Within r2SCAN+rVV10, UNBr (space group I4/mmm, no. 139) is found to have a unit cell volume (12 atoms) of 283.0 Å³ and a volume per atom of 23.58 Å³.
Within DFT-HSE06, Ba2In2O5 (space group Ima2) is found to have a unit cell volume (Z = 4) of 610.6 Å³ and a volume per atom of 16.96 Å³.
Pd2Ge (space group Pnma, no. 62) was studied in DFT-PBE, where its unit cell volume equals 187.0 Å³, its number of atoms in the cell equals 12 and its volume per atom equals 15.58 Å³.
Within DFT-r2SCAN, Y2BeB3 (space group P6/mmm, no. 191) is found to have a unit cell volume (12 atoms) of 158.2 Å³.